DFT results

Crystal, Symmetry, Method, Remark, Result
AuCN, #183, r2SCAN and r2SCAN+rVV10, signs depend on the cell's orientation, linear electro-optic coefficient r51 -1.78 pm/V; linear electro-optic coefficient r13 -1.22 pm/V; linear electro-optic coefficient r33 0.60 pm/V
Mg2CdS3, #43, r²SCAN, signs depend on the cell's orientation, linear electro-optic coefficient r13 -1.23 pm/V; linear electro-optic coefficient r23 1.18 pm/V; linear electro-optic coefficient r42 1.12 pm/V; linear electro-optic coefficient r51 -1.10 pm/V; linear electro-optic coefficient r33 -0.01 pm/V
SeO2, P212121, r2SCAN and r2SCAN+rVV10, signs depend on the cell's orientation, linear electro-optic coefficient r63 7.92 pm/V; linear electro-optic coefficient r41 7.51 pm/V; linear electro-optic coefficient r52 3.21 pm/V
CaZrO3, R3c, r²SCAN, signs depend on the cell's orientation, linear electro-optic coefficient r33 9.58 pm/V; linear electro-optic coefficient r51 1.44 pm/V; linear electro-optic coefficient r13 1.35 pm/V; linear electro-optic coefficient r22 -1.10 pm/V
BeGeAsP, #24, r²SCAN, signs depend on the cell's orientation, linear electro-optic coefficient r63 1.27 pm/V; linear electro-optic coefficient r41 1.19 pm/V; linear electro-optic coefficient r52 1.11 pm/V
K3La(AsO4)2, #4, r²SCAN, signs depend on the cell's orientation, linear electro-optic coefficient r61 0.06 pm/V; linear electro-optic coefficient r63 -0.05 pm/V
MgZn3O4, Cm, r²SCAN, signs depend on the cell's orientation, linear electro-optic coefficient r51 -2.19 pm/V; linear electro-optic coefficient r13 -2.09 pm/V; linear electro-optic coefficient r11 -1.44 pm/V; linear electro-optic coefficient r21 1.39 pm/V; linear electro-optic coefficient r33 1.36 pm/V; linear electro-optic coefficient r62 1.23 pm/V
InGaTe3, #9, r2SCAN and r2SCAN+rVV10, signs depend on the cell's orientation, linear electro-optic coefficient r33 -14.6 pm/V; linear electro-optic coefficient r21 -7.08 pm/V; linear electro-optic coefficient r62 -6.42 pm/V; linear electro-optic coefficient r23 6.35 pm/V; linear electro-optic coefficient r42 4.38 pm/V; linear electro-optic coefficient r51 3.09 pm/V
Ti3SnO8, #3, r²SCAN, signs depend on the cell's orientation, linear electro-optic coefficient r41 6.77 pm/V; linear electro-optic coefficient r22 5.85 pm/V; linear electro-optic coefficient r63 4.00 pm/V; linear electro-optic coefficient r43 2.35 pm/V; linear electro-optic coefficient r12 2.31 pm/V; linear electro-optic coefficient r61 1.70 pm/V